Crystal  Space group  Functional  Result
Hf3ZrN4  C2/m  r2SCAN  unit cell volume (16 atoms) 186.1 Å³
Ta2Co3Al  Cmmm, no. 65  PBEsol  unit cell volume 155.7 Å³; number of formula units Z 2
Pb5SnS6  P-3m1, no. 164  PET-MAD-S 1.6 (machine-learned potential)  unit cell volume 317.5 Å³; number of formula units Z 1
CoIrPt4Al8  C2/m, no. 12  PET-OMAD-S (machine-learned potential)  unit cell volume (28 atoms) 414.3 Å³
Ba2MgCd3Sb4  C222, no. 21  HSE06  unit cell volume 620.8 Å³; number of formula units Z 2
CuZn3O4  Imm2  PBEsol  unit cell volume (16 atoms) 179.5 Å³
Ag5SbS4Br2  Amm2  r2SCAN  unit cell volume 578.4 Å³; number of atoms in the cell 24
CaIn2P2  P6_3/mmc, no. 194  PBEsol  unit cell volume 241.3 Å³; number of formula units Z 2; volume per atom 24.13 Å³
GeSiN2O  Cc  SevenNet-0+D3(BJ) (machine-learned potential)  unit cell volume 256.8 Å³; number of atoms in the cell 20
HfTaSnS6  P3m1  r²SCAN+D3(BJ)  unit cell volume 193.1 Å³; number of formula units Z 1
WSSe  P-3m1, no. 164  GFN1-xTB (tight binding)  unit cell volume (6 atoms) 107.7 Å³
α-quartz GeO2  P3221  LDA+U  unit cell volume 113.9 Å³; number of atoms in the cell 9